Computed values

rhombohedral Er6CsCI12 in R-3
functional: r2SCAN+rVV10
constant-volume heat capacity at 50 K: 292 J/(mol K)
constant-volume heat capacity at 100 K: 418 J/(mol K)
constant-volume heat capacity at 200 K: 474 J/(mol K)
constant-volume heat capacity at 298 K: 488 J/(mol K)
constant-volume heat capacity at 600 K: 496 J/(mol K)
constant-volume heat capacity at 1000 K: 498 J/(mol K)

hexagonal Ni5Lu in P6/mmm, uniaxial strain ε = +2% along [0001]
functional: PBEsol+DMFT
γ: 40.878 mJ/(mol K²)

amorphous Ti60Si20La14Hf6 oxide
functional: r2SCAN+rVV10
remark: a learned potential made the glass
phonon entropy at room temperature: 2.10 k_B per atom
zero-point energy (ZPE): 78.2 meV/atom

EuSn(PO4)2 in C2/m
functional: r2SCAN
convex hull distance ΔE_hull: 16 meV/atom
cohesive energy of the solid: 5.45 eV atom⁻¹
Fermi-level density of states: 0.10 per eV per atom
bare Sommerfeld coefficient: 2.8 mJ/(mol K²)
ρ_calc: 4.79 g/cm³
heat of formation with spin-orbit effects included: -2.538 eV atom⁻¹

CuRuO4 in I41/a
functional: r2SCAN+rVV10
convex hull distance ΔE_hull: 163 meV/atom
cohesive energy of the solid: 4.47 eV atom⁻¹
Fermi-level density of states: 0.33 per eV per atom
bare Sommerfeld coefficient: 4.68 mJ/(mol K²)
ρ_calc: 5.65 g/cm³

hexagonal AlNb4C2S in P-6m2
functional: r2SCAN
convex hull distance ΔE_hull: 30 meV/atom
cohesive energy of the solid: 6.69 eV atom⁻¹
Fermi-level density of states: 0.29 per eV per atom
bare Sommerfeld coefficient: 5.44 mJ/(mol K²)
ρ_calc: 6.65 g/cm³

Sc2MnRh9 in P4/mmm
functional: r2SCAN
convex hull distance ΔE_hull: 13 meV/atom
cohesive energy of the solid: 5.52 eV atom⁻¹
Fermi-level density of states: 0.78 per eV per atom
bare Sommerfeld coefficient: 22.1 mJ/(mol K²)
ρ_calc: 10.26 g/cm³

Pd6BiSb in Pmma
functional: r2SCAN
convex hull distance ΔE_hull: 27 meV/atom
cohesive energy of the solid: 3.98 eV atom⁻¹
Fermi-level density of states: 0.51 per eV per atom
bare Sommerfeld coefficient: 9.68 mJ/(mol K²)
ρ_calc: 12.02 g/cm³
heat of formation with spin-orbit effects included: -0.273 eV atom⁻¹